When KBa2AgBr6 (space group R3) is calculated with MACE-MPA-0 (machine-learned potential), the lowest optical phonon at the zone centre (negative if imaginary) is 35.96 cm⁻¹.
When interstitial Co in amorphous TiO2 is calculated with HSE06 (remark: this method failed its lab check; a learned potential made the glass), the standard deviation over sites of the transition level above valence band (+3/+2) is 0.10 eV and the standard deviation over sites of the transition level above valence band (+2/+1) is 0.15 eV.
When Cr_Sn in Be1 P2 Sn1 (space group I-42d) (under the most favorable growth conditions for the defect) is calculated with r²SCAN with HSE06 band edges (remark: further charges may be stable), the formation energy with Fermi level in mid gap is 1.51 eV.
We ran TASK on ordered AgIn0.5Ga0.5SeTe (space group C2) (+1% biaxial strain parallel to (001)) and found that its theoretical band gap is 1.17 eV.
When Ge15 Sb1 Ta48 (space group P1) is calculated with r²SCAN, the bulk modulus is 206 GPa.
We ran r²SCAN on CrMnB (space group Fddd) and found that its volume is 9.3 Å³/atom.
We ran r²SCAN on Rh5 Zn3 (space group Cmmm) and found that its states at the Fermi level is 0.87 per eV per atom.
When Ba1 Hf1 Se3 (space group Amm2) is calculated with PBEsol, the extinction coefficient at 193 nm is 1.999.
When Cu5Ga (space group P-62m) is calculated with r²SCAN, the permittivity at 633 nm (ε1) is -19 and the permittivity at 633 nm (ε2) is 8.8.
When Ge1 Mn1 S3 (space group P2_1/c) is calculated with r²SCAN+rVV10 shifted to the HSE06 gap, the refractive index at long wavelengths is 2.28, the electronic permittivity is 5.22, the refractive index at 589 nm is 2.40, the birefringence at long wavelengths is 0.042, the birefringence at 589 nm is 0.032 and the Abbe number is 14.
We ran r²SCAN on Zr5Co3C (space group P4/mmm) and found that its density is 7.12 g/cm³, its energy above competing phases is 63 meV/atom, its cohesive energy is 5.98 eV/atom and its states at Fermi level is 0.60 per eV per atom.
When GeSi7O16 (space group P3121) is calculated with r²SCAN, the strongest infrared line is 1066 cm-1, the strongest infrared line's intensity is 2987 km/mol, the total infrared intensity is 19197 km/mol and the highest polar longitudinal frequency is 1223 cm-1.
When Co1 Cu1 Sc1 Zr1 (space group F-43m) is calculated with r²SCAN, the electrons per atom (filled shells, Cu 3d) is 9.6 and the band centre from the Fermi level (filled shells, Cu 3d) is -3.43 eV.
When Au4 In1 Sc1 (space group C2/m) is calculated with r²SCAN, the nearest neighbours (Au–Au) is 2.86 Å, the nearest neighbours (Sc–Au) is 2.86 Å and the nearest neighbours (Au–In) is 2.91 Å.
We ran r²SCAN on In1 O4 P1 (space group I4_1/amd) (absolute temperature 600 K) and found that its median free path (heat carriers) is 9.1 nm, its median speed (heat carriers) is 3.4 km/s and its median lifetime (heat carriers) is 2.1 ps.
When Ni7 O24 Ti9 (space group R3) is calculated with r²SCAN, the bulk modulus is 179 GPa.